First-principles data

With r²SCAN+rVV10, we obtain for Ir(111) bonded to TiO2-terminated BaTiO₃(001) (cubic perovskite structure) a separation between the metal and substrate slabs of 2.11 Å.
With r²SCAN+rVV10, we obtain for Rh(001) bonded to LaScO₃(100) (orthorhombic perovskite structure) a separation between the metal and substrate slabs of 1.59 Å.
Calculations on Os(0001) bonded to TiO2-terminated SrTiO₃(001) (cubic perovskite structure) with r²SCAN+rVV10 yield a separation between the metal and substrate slabs of 2.12 Å.
Calculations on Rh(001) bonded to TiO₂(110) (rutile structure) with r²SCAN+rVV10 yield a separation between the metal and substrate slabs of 1.72 Å.
Calculations on Ti(0001) on LaOBr(001) (matlockite structure) with r²SCAN+rVV10 yield a separation between the metal and substrate slabs of 2.19 Å.
Calculations on Re(0001) bonded to Hf-terminated SrHfO₃(010) (orthorhombic perovskite structure) with r²SCAN+rVV10 yield a separation between the metal and substrate slabs of 1.89 Å.
Calculations on Rh(001) bonded to AlF₃(112̄0) (rhombohedral trifluoride structure) with r²SCAN+rVV10 yield a separation between the metal and substrate slabs of 1.93 Å.